DFT results

* orthorhombic LaPtZn in #62: DFT (r2SCAN) density ρ 10.31 g cm⁻³, decomposition energy ΔE_d (compound minus competing phases) -29 meV/atom, cohesive energy 4.67 eV per atom, density of states at the Fermi level 0.67 per eV per atom
* monoclinic KFe(CN)2 in #8: DFT (r2SCAN) density ρ 2.41 g cm⁻³, cohesive energy 5.07 eV per atom
* FeCrO3 in R3c: r2SCAN+U density ρ 5.22 g cm⁻³; vs experimental value: FeCrO3 (R-3c): density = 5 g/cm³
* monoclinic Ba3CaMoO7 in #11: DFT (r2SCAN) density ρ 5.71 g cm⁻³, cohesive energy 5.73 eV per atom
* hexagonal NaGa2Bi2 in #194: DFT (r2SCAN) density ρ 6.39 g cm⁻³, decomposition energy ΔE_d (compound minus competing phases) 45 meV/atom, cohesive energy 2.39 eV per atom, density of states at the Fermi level 0.38 per eV per atom
* orthorhombic KAu4Si in #63: DFT (r2SCAN) density ρ 10.72 g cm⁻³, cohesive energy 3.38 eV per atom, density of states at the Fermi level 0.31 per eV per atom
* MgZrSi in Pnma: DFT-PBEsol density ρ 4.41 g cm⁻³, density of states at the Fermi level 0.35 per eV per atom
* K2Mn3V8O17 in P1: r2SCAN+U density ρ 4.12 g cm⁻³, decomposition energy ΔE_d (compound minus competing phases) 52 meV/atom
* cubic Cu4MnSe4 in #215: DFT (r2SCAN) density ρ 5.94 g cm⁻³, decomposition energy ΔE_d (compound minus competing phases) 23 meV/atom, cohesive energy 3.55 eV per atom, density of states at the Fermi level 0.38 per eV per atom
* monoclinic Ni2PdBr6 in #12: r2SCAN+rVV10 density ρ 5.40 g cm⁻³, decomposition energy ΔE_d (compound minus competing phases) 24 meV/atom, cohesive energy 3.15 eV per atom
* Li3Y2AgSi4 in P-4m2: DFT (r2SCAN) density ρ 3.88 g cm⁻³, decomposition energy ΔE_d (compound minus competing phases) 4 meV/atom, cohesive energy 3.98 eV per atom, density of states at the Fermi level 0.23 per eV per atom
* orthorhombic MgCdAs4 in #22: DFT (r2SCAN) density ρ 4.86 g cm⁻³, decomposition energy ΔE_d (compound minus competing phases) 25 meV/atom, cohesive energy 2.66 eV per atom
* V3Mn3BeGe2 in P-62m: DFT (r2SCAN) density ρ 6.50 g cm⁻³, cohesive energy 4.19 eV per atom, density of states at the Fermi level 0.52 per eV per atom
* Eu2HF3 in P4/nmm: DFT (r2SCAN) density ρ 6.27 g cm⁻³, decomposition energy ΔE_d (compound minus competing phases) 9 meV/atom, cohesive energy 4.78 eV per atom, density of states at the Fermi level 0.31 per eV per atom
* rhombohedral NaLi5Sn4 in #160: DFT (r2SCAN) density ρ 3.97 g cm⁻³, decomposition energy ΔE_d (compound minus competing phases) 96 meV/atom, cohesive energy 2.47 eV per atom, density of states at the Fermi level 0.23 per eV per atom
* MgCu2-type TmPt2: DFT (r2SCAN) density ρ 17.02 g cm⁻³, decomposition energy ΔE_d (compound minus competing phases) 70 meV/atom, density of states at the Fermi level 0.56 per eV per atom